Calculated properties

the HoS (100) (Fm3̄m)/BaH₂ (100) (Pnma) contact was studied in r2SCAN+rVV10 with HSE06 band edges (remark: this method failed a lab check: a barrier's change between two metals on one substrate; 4f levels left out), where its Schottky barrier Φ_p equals 3.23 eV.
Within r2SCAN with hybrid band edges, a-Sn₀.₈Ga₀.₂O₁.₉ in contact with GaN (remark: a learned potential made the glass) is found to have a valence band offset (hole barrier) of 1.03 eV.
Within r2SCAN with HSE06 band edges, Zn₃Al in contact with a-Al₂O₃ (remark: a learned potential made the glass; doubtful) is found to have a Schottky barrier Φ_p of 4.636 eV.
Within r2SCAN with HSE06 band edges, Ag3Pt on amorphous SiO2 (remark: a learned potential made the glass; doubtful) is found to have a Schottky barrier Φ_p of 5.25 eV.
Tl in contact with a-HfSiO₄ was studied in r2SCAN with HSE06 band edges (remark: a learned potential made the glass; doubtful), where its Schottky barrier Φ_p equals 4.933 eV.
Within r2SCAN with hybrid band edges, a-Si₀.₇Nd₀.₃O₁.₈₅ in contact with GaN (remark: a learned potential made the glass; 4f levels left out) is found to have a valence band offset (hole barrier) of 1.316 eV.
W₃Mo in contact with a-SiO₂ was studied in r2SCAN with HSE06 band edges (remark: a learned potential made the glass; doubtful), where its Schottky barrier Φ_p equals 5.105 eV.
a-Ti₀.₈Ga₀.₂O₁.₆₃N₀.₁₈ in contact with GaN was studied in r2SCAN with hybrid band edges (remark: a learned potential made the glass), where its valence band offset (hole barrier) equals 0.572 eV.